{"formula": "cubic Zr₂RhCu", "sg": "#225", "case": "(331) slab", "xc": "r2SCAN+rVV10", "surface energy [J/m²]": 1.98}
{"formula": "AuPb2 on β-Ga2O3(001)", "xc": "r2SCAN with HSE06 band edges", "remark": "this method failed its lab check", "Schottky barrier height for electrons [eV]": 1.15, "Schottky barrier height for holes [eV]": 3.03}